Within HSE06 + SOC, conduction-band electrons in NaTa3N5 [Cmcm, no. 63] is found to have a Seebeck coefficient S at T = 300 K and doping concentration 1e+18 cm⁻³ of 5 uV/K, a Seebeck coefficient S at T = 300 K and doping concentration 1e+19 cm⁻³ of 5 uV/K and a Seebeck coefficient S at T = 300 K and doping concentration 1e+20 cm⁻³ of 5 uV/K.
Holes in CaSnO3 [Imma] was studied in HSE06 + SOC, where its Seebeck coefficient S at T = 300 K and doping concentration 1e+18 cm⁻³ equals 630 uV/K, its Seebeck coefficient S at T = 300 K and doping concentration 1e+19 cm⁻³ equals 434 uV/K, its Seebeck coefficient S at T = 300 K and doping concentration 1e+20 cm⁻³ equals 250 uV/K and its Seebeck coefficient S at T = 300 K and doping concentration 1e+21 cm⁻³ equals 143 uV/K.